Computed values

[r2SCAN+rVV10] LaBaCl4 in C2/c, No. 15: volume of the conventional unit cell = 707.8 Å³, number of atoms in the cell = 24
[optB88-vdW] LaCd2 in Fd-3m: volume of the conventional unit cell (24 atoms) = 621.2 Å³, volume per atom = 25.88 Å³
[PBEsol+SOC] Li in Fm-3m: volume of the conventional unit cell = 80.26 Å³, number of atoms in the cell = 4, volume per atom = 20.06 Å³
[r²SCAN] V8AlN9 in P63/mmc, No. 194: volume of the conventional unit cell (36 atoms) = 303.8 Å³
[optPBE-vdW] ordered Sn0.6Si0.4 in R3m, No. 160: volume of the conventional unit cell (hexagonal axes) = 897.6 Å³, number of atoms in the cell = 30
[GGA-PBEsol] La4Se3S3 in Pmc21: volume of the conventional unit cell (20 atoms) = 512.5 Å³
[r2SCAN+rVV10] Fe2S3 in Cmc21, No. 36: volume of the conventional unit cell (20 atoms) = 413.0 Å³
[GGA-PBEsol] Sn2HfCa3N6 in C2/m, No. 12: volume of the conventional unit cell = 311.1 Å³, number of atoms in the cell = 24